First-principles data

Compound	Space group	Functional	Remark	Formation energy referenced to the Pm$\bar{3}$m phases of NaTaO$_3$ and NaSbO$_3$ [meV/atom]
Na$_3$Ta$_2$SbO$_9$	P$\bar{3}$m1, #164	PBE	doubtful: it includes the strain energy of another functional's geometry	-36.69